First-principles data

r2SCAN gives TaNbNiPt [P4mm] a volume of the unit cell of 62.32 Å³ and a number of atoms in the cell of 4.

r2SCANh gives chalcostibite CuSbS2 [Pnma] a volume of the unit cell (16 atoms) of 335.7 Å³.